Simulation summary

Q: What does r2SCAN give for fluorite-type AuGa₂?
A: The E_f is -0.23 eV atom⁻¹.